First-principles data

When Li₂Pt₃P (space group P4₃32, cubic) is calculated with RPBE, the DFT-RPBE adsorption energy E_ads of H is -0.67 eV.

When Rh₃Ni₃Ag₂Al₈ (space group P4/mmm, tetragonal) is calculated with PET-OMat-S (machine-learned potential), the Hill shear modulus is 55.99 GPa, the modulus of elasticity (Hill average) is 149.2 GPa, the elastic stiffness constant C11 is 249.4 GPa, the elastic stiffness constant C12 is 67.18 GPa, the elastic stiffness constant C13 is 134.0 GPa and the elastic stiffness constant C33 is 168.7 GPa.

We ran r²SCAN on Y₆C₂PS₃ (space group C2/m, monoclinic) and found that its minimum Y–C interatomic distance is 2.55 Å, its minimum Y–P interatomic distance is 2.73 Å and its minimum Y–S interatomic distance is 2.73 Å.

When Sc₃Cu₂Zn (space group P3̄m1, trigonal) is calculated with r²SCAN, the (ρλ)_max (worst transport axis) is 13.1 ×10⁻¹⁶ Ω m².

When LuTiO3 (space group Pnma) is calculated with r2SCAN+U, the valence-band effective DOS at 300 K is 5.7e+20 cm^-3 and the valence-band separation Ev1 − Ev2 within the VBM spin channel is 0.00 eV.

When Y₄GeTe₃ (space group R3̄m, rhombohedral) is calculated with r²SCAN, the cell volume per atom is 28.6 A^3/atom.

We ran HSE06 on Sb₈Se₉S₃ (space group P1̄, triclinic) and found that its largest principal value of the undoped σ/τ tensor at 900 K is 0.0031 ×10¹⁸ per Ω m s, its intrinsic conductivity per relaxation time σ/τ at 900 K along the second most conductive axis is 0.00091 ×10¹⁸ per Ω m s and its electrical conductivity divided by relaxation time (undoped, third-best conducting axis, 900 K) is 0.00025 ×10¹⁸ per Ω m s.

When PuPdIn (space group P63/mmc) is calculated with r²SCAN, the palladium electric field gradient (Vzz) is 4.70 ×10²¹ V/m², the EFG asymmetry parameter η at the Pd site is 0.10, the absolute value of eQV_zz/h at the palladium nucleus is 74.9 MHz, the highest-frequency Pd NQR line is 22.4 MHz, the indium electric field gradient (Vzz) is 8.01 ×10²¹ V/m² and the EFG asymmetry parameter η at the In site is 0.13.